Computed values

r2SCAN+rVV10 run on monoclinic Mn₂ZrTe₄ (C2/m, No. 12) finished: formation enthalpy = -0.73 eV atom⁻¹